DFT results

Task: estimate the the study of a defect (r2SCAN, against HSE06's band edges, with one trapped carrier's self-interaction removed) result for Cd on Ga's site in GaAl7N8 (Cm).
Answer: formation energy of the defect with the Fermi level at mid-gap, under growth conditions that favour it 2.96 eV

Q: What does the study of a defect (r2SCAN+rVV10, against HSE06's band edges) give for interstitial Li in Sb16Se21S3 (P-1)?
A: The formation energy of the defect with the Fermi level at mid-gap, under growth conditions that favour it is 0.41 eV and the energy to form the interstitial from its elemental reservoir at a mid-gap Fermi level is -1.69 eV.